First-principles data

compound  symmetry  theory  remark  magnetic moment [μB/formula unit]
Zn4Ge4SbAs7  F-43m  r2SCAN  -  0.00
In2GaPuBr6  R3  r2SCAN+rVV10  -  5.0
LiSiP  Cmcm  LAK  -  0.00
TiNbO4  P-1  r2SCAN+D4  -  0.00
MgNi2ZnSb2  I-42d  r2SCAN  -  0.00
MgHf4N5  I4/m  r2SCAN  -  0.00
CoPtPd2Ni4  P4mm  LDA  another spin order may be lower  5.38
Ba2Be2HfO6  C2/m  r2SCAN  -  0.00
AuCu3-type ScIn3  Pm-3m  r2SCAN  -  0.00
Cr2Ru3Al  P-3m1  PBEsol  -  0.00
La2MgAl3  R-3m  r2SCAN+rVV10  -  0.00
PrPtGa2  Cmcm  r2SCAN  4f moments left out  0.00
MoP2O7  Pa-3  r2SCAN+U  -  2.0
CePtN  R-3m  r2SCAN  -  0.00
Sr2TiTaO6  Fm-3m  r2SCAN+rVV10  -  0.00
Ti7C4O4  P-3m1  r2SCAN+rVV10  -  0.00
CsAs  P212121  r2SCAN+rVV10  -  0.00
KHgSb  P63/mmc  HSE06  -  0.00
Mn5Al  P4/mmm  PBEsol  other calculations of this phase find no net moment  2.58
Mn(PO4)(OH)  P-1  r2SCAN+U  -  3.00
Cu3AsP  P-3m1  r2SCAN+rVV10  -  0.00
lutetium molybdate (Lu2Mo3O12)  C2/c  r2SCAN  -  0.00
Hf2Co2SnSb  P-4m2  r2SCAN  the magnetic order is undecided  0.00
Co2Pt3Cu  P4/mmm  WC  -  4.79